First-principles data

| formula | space group | theory | result |
|---|---|---|---|
| Ti$_6$FeN$_4$ | Cmcm, no. 63 | r2SCAN+rVV10 | energy of formation -1.55 eV per atom |
| USc$_2$S$_4$ | Cmcm, no. 63 | r2SCAN | net moment 0.43 μB per atom |